At the DFT (r2SCAN) level, tetragonal calcium rhodium silicide CaRh$_{2}$Si$_{2}$ (space group No. 139) shows a cell volume per atom of 17 A^3/atom.
According to optB88-vdW, tetragonal hafnium zirconium titanium phosphide HfZrTi$_{2}$P$_{2}$ (space group No. 107) has a cell volume per atom of 16 A^3/atom.
At the r²SCAN+D3(BJ)-ATM level, orthorhombic lutetium indium gallium nitride Lu$_{2}$InGaN$_{4}$ (space group No. 38) shows a cell volume per atom of 15 A^3/atom.
According to N12, KSbF6 (space group R-3) has a cell volume per atom of 16 A^3/atom.
According to DFT (r2SCAN), monoclinic Ba-Ca-Au compound Ba$_{2}$Ca$_{2}$Au$_{3}$ (space group No. 12) has a cell volume per atom of 34 A^3/atom.
According to DFT (LDA), monoclinic Rb$_{2}$NaInI$_{2}$Cl$_{2}$ (space group No. 10) has a cell volume per atom of 35 A^3/atom.
At the PET-MAD-S 1.6 (machine-learned potential) level, MgAl2Se4 (space group I-4) shows a cell volume per atom of 25 A^3/atom.
According to DFT (LDA), hexagonal nickel carbide Ni$_{3}$C (space group No. 182) has a cell volume per atom of 9 A^3/atom.
At the HSEsol level, tetragonal Cs$_{2}$MgGeTe$_{2}$S$_{2}$ (space group No. 113) shows a cell volume per atom of 33 A^3/atom.
According to DFT (r2SCAN), tetragonal Ir-Cu-Ga compound Ir$_{3}$CuGa$_{4}$ (space group No. 139) has a cell volume per atom of 14 A^3/atom.
At the DFT (r2SCAN) level, FeNi2Zn (space group I4/mmm) shows a cell volume per atom of 11 A^3/atom.
At the PET-OMAD-S+D3(BJ) (machine-learned potential) level, tetragonal beryllium mercury zinc selenide BeHg$_{2}$Zn$_{2}$Se$_{5}$ (space group No. 119) shows a cell volume per atom of 23 A^3/atom.
According to r²SCAN+rVV10, monoclinic SnSi$_{5}$P$_{6}$ (space group No. 8) has a cell volume per atom of 21 A^3/atom.
At the DFT (r2SCAN) level, antiperovskite Sc$_{3}$AlC shows a cell volume per atom of 18 A^3/atom.
According to r²SCAN+rVV10, orthorhombic francium vanadium selenide Fr$_{2}$VSe$_{3}$ (space group No. 63) has a cell volume per atom of 35 A^3/atom.
According to DFT (r2SCAN), hexagonal Ta$_{4}$AuC$_{2}$S (space group No. 187) has a cell volume per atom of 14 A^3/atom.